DFT results

Tl₃Hg₂ZnF₉ in P3̄m1 by DFT-r2SCAN => mh (∥ ab) 1.0 m0, hole effective mass along c 1.1 m0
BiGa₂Se₄ in P4/nnc by r²SCAN+rVV10 => mh (∥ ab) 0.74 m0, hole effective mass along c 2.7 m0
BaBi₃Fe₃TiO₁₂ in R3 by r²SCAN+U => mh (∥ ab) 6.8 m0, hole effective mass along c 23 m0
Tl₂OsBr₄F₂ in C2/m by r²SCAN+rVV10 => hole mass 10° off the a-axis 2.8 m0, mh* (∥ b) 2.9 m0, hole effective mass at 10° from the normal to the ab plane 12 m0
C₉H₉Cl₂NO in P1̄ by r²SCAN+rVV10 => hole mass 9° off the c-axis 4.6 m0, effective hole mass 25° away from the [111̄] direction 13 m0, effective hole mass 16° away from the [11̄0] direction 23 m0
C₁₃H₁₇N₃O in P2₁ by r²SCAN+rVV10 => m* of holes at 12° from the normal to (100) 8.0 m0, mh* (∥ b) 8.4 m0, hole mass 12° off the c-axis 27 m0
C₄H₄N₂ in Pna2₁ by r²SCAN+rVV10 => mh* (∥ b) 7.5 m0, m*h,a 7.5 m0, hole effective mass along c 18 m0
MgSO3 in P21/c by DFT-r2SCAN => m* of holes at 8° from the normal to (100) 2.7 m0, mh* (∥ b) 11 m0, hole mass 8° off the c-axis 12 m0
LaZnAsO in R3̄m by DFT-r2SCAN => mh (∥ ab) 0.38 m0, hole effective mass along c 4.4 m0
C14H15ClN2O2S in P-1 by r²SCAN+rVV10 => hole mass 9° off the a-axis 7.7 m0, effective mass of holes at 16° to the ac-plane normal 15 m0, hole mass 19° off the c-axis 33 m0
C₁₁H₁₄O₂S in P2₁ by r²SCAN+rVV10 => mh* (∥ b) 25 m0
CuInHfTe₃ in P2₁/m by r²SCAN+rVV10 => effective hole mass 7° away from the [101̄] direction 0.39 m0, mh* (∥ b) 0.55 m0, effective hole mass 21° away from the [101] direction 0.77 m0
Li₆Zn₃(BO₃)₄ in P1̄ by DFT-r2SCAN => m* of holes at 23° from the normal to (100) 2.0 m0, hole mass 14° off the c-axis 5.8 m0
OsOF4 in P21/c by r²SCAN+rVV10 => mh* (∥ b) 7.4 m0, hole effective mass along c 12 m0
orthorhombic Ca₃AsN by DFT-r2SCAN => m*h,a 0.44 m0, hole effective mass along c 0.58 m0, mh* (∥ b) 0.61 m0
SrIn₂PaCl₈ in Pmmm by r²SCAN+rVV10 => m*h,a 15 m0